Computed values

With PBEsol, we obtain for LaAl (Cmcm) a unit cell volume (Z = 8) of 407.0 Å³. With optPBE-vdW, we obtain for Ti4CuGaN2 (P-6m2) a unit cell volume (8 atoms) of 103.7 Å³. With PET-OMat-S (machine-learned potential), we obtain for sphalerite-type CdTe a unit cell volume (Z = 4) of 291.1 Å³. Calculations on V2CrFe (Fm-3m) with r2SCAN yield a unit cell volume (Z = 4) of 188.1 Å³ and a volume per atom of 11.76 Å³.